First-principles data

Ti$_6$Os$_2$Zn in I4/mmm by r2SCAN+rVV10 -> unit cell volume (Z = 2) 278.3 Å³